Computed values

## Al4ScCa in F-43m, no. 216
r2SCAN results
450 nm reflectance: 55 %
550 nm reflectance: 66 %
633 nm reflectance: 55 %
650 nm reflectance: 54 %

## CuGdBaTe3 in Cmcm, no. 63, at 300 K
r²SCAN+rVV10 results
frequency below which phonons contribute 50% of κ_L in 100 nm grains: 41 1/cm
frequency below which phonons contribute 90% of κ_L in 100 nm grains: 97 1/cm